Calculated properties

| Formula | Space group | Functional | Remark | Result |
|---|---|---|---|---|
| Tl5BiTe4 | C2/m | r²SCAN | - | net magnetic moment per f.u. 0.00 μB |
| rhombohedral Ni2Pd3Co2 | R3m | r²SCAN | another spin order may be lower | magnetic moment per formula unit 6.67 μB |
| BaMn2PBi | I4mm | HSE | not the ground state | magnetic moment 8.13 μB/formula unit |
| ScFe2Si2 | I4/mmm | r²SCAN | - | magnetic moment per formula unit 4.86 μB |
| hexagonal cobalt(II) telluride (CoTe) | P63/mmc | r²SCAN | - | net moment per formula unit 0.00 μB |
| triclinic MgSc4Si2 | P-1 | r²SCAN | the magnetic order is undecided | total magnetic moment per formula unit 0.00 μB |
| hexagonal Cu2Ni3Eu | P6/mmm | r²SCAN | - | net moment 6.2 μB/formula unit |
| tetragonal Mn2BaP2 | I4/mmm | vdW-DF-C09 | other calculations of this phase find no net moment | total magnetic moment 2.66 μB per formula unit |